Calculated properties

According to SevenNet-l3i5 (machine-learned potential), Ni₃Pd₂Co₂ [R3m] has a unit-cell volume (hexagonal axes, Z = 3) of 259.6 Å³. At the vdW-DF-cx level, MgSb₂Te₄ [R3̄m] shows a cell volume (hexagonal axes) of 640.3 Å³, a number of formula units Z of 3 and a volume per atom of 30.49 Å³. At the DFT (r2SCAN) level, Ag₅Ti₂ [I4/mmm] shows a volume of the unit cell of 240.7 Å³ and a number of atoms in the cell of 14. At the DFT (r2SCAN) level, Al₂InCo [Cmcm] shows a cell volume V of 254.3 Å³ and a number of atoms in the cell of 16. At the DFT (PBEsol) level, TiMoN [Pmn2₁] shows a volume of the conventional unit cell of 71.09 Å³ and a number of formula units Z of 2. According to DFT (PBE), BiF3 [Pm-3m] has a cell volume of 94.30 Å³, a number of formula units Z of 1 and a volume per atom of 23.58 Å³. According to PET-OMAD-S (machine-learned potential), PdMgF6 [R-3] has a unit cell volume (hexagonal axes, 24 atoms) of 294.7 Å³. At the SevenNet-0 (machine-learned potential) level, CrRbSe₂ [I4̄m2] (remark: doubtful: it relaxed to a cell whose proportions differ from the given one's by over 8%) shows a unit-cell volume (Z = 2) of 236.0 Å³. At the DFT (r2SCAN) level, Nb2V4ZnAl [Pmmm] shows a volume of the conventional unit cell (8 atoms) of 123.2 Å³ and a volume per atom of 15.40 Å³. At the DFT (r2SCAN) level, Tc₂Ac₅O₁₂ [C2/m] shows a cell volume V (38 atoms) of 628.1 Å³. At the DFT (r2SCAN) level, MoPt3 [P63/mmc] shows a unit cell volume of 122.0 Å³, a number of formula units Z of 2 and a volume per atom of 15.25 Å³. According to DFT (r2SCAN), Pa₃AsN₄ [R3̄m] has a unit-cell volume (hexagonal axes) of 388.3 Å³ and a number of atoms in the cell of 24. According to r2SCAN+U+rVV10, ferrous chloride [I4̄2d] has a volume of the conventional unit cell (12 atoms) of 301.8 Å³. At the DFT (PBEsol) level, Ni₃LuSi₂ [P6/mmm] shows a unit cell volume of 79.55 Å³ and a number of atoms in the cell of 6. At the r2SCAN+rVV10 level, PuOF₂ [P6₃/mmc] shows a unit cell volume (Z = 2) of 94.00 Å³. At the PET-MAD-S 1.6 (machine-learned potential) level, Sn₄Au₃AgLa₃ [Cm] shows a volume of the conventional unit cell (22 atoms) of 553.6 Å³. At the DFT (r2SCAN) level, AgTiF₆ [Fm3̄m] shows a unit cell volume of 535.1 Å³ and a number of formula units Z of 4. According to PET-OMAD-S (machine-learned potential), Rb3K2AgSb2 [R-3m] has a cell volume (hexagonal axes) of 913.4 Å³ and a number of atoms in the cell of 24. According to PET-OMat-S+D3(BJ) (machine-learned potential), Ge₆SnSi₃C₆ [Pm] has a conventional cell volume of 224.6 Å³, a number of formula units Z of 1 and a volume per atom of 14.04 Å³. According to DFT (r2SCAN), Al₂Na₂K₃RbH₁₂ [P4/nmm] has a unit cell volume (40 atoms) of 532.0 Å³. According to r2SCAN+D3(BJ), SnTiSe₂Te₂ [P2/m] has a unit cell volume (Z = 1) of 164.9 Å³ and a volume per atom of 27.49 Å³. At the DFT (r2SCAN) level, La₂OSe₂ [Ibam] shows a cell volume V of 490.0 Å³ and a number of formula units Z of 4. At the r2SCAN+U level, CrLi₂NaO₄ [I4̄2m] shows a volume of the unit cell of 179.4 Å³ and a number of atoms in the cell of 16. At the vdW-DF3-opt2 level, InAlAgLa [F4̄3m] shows a cell volume of 371.3 Å³ and a number of atoms in the cell of 16.